Simulation summary

With LDA against the same mixture, we obtain for LiV2ReO9 (P4/n) (compare: mixture) a LDA decomposition energy (compound minus competing-phase mixture) of 39 meV/atom.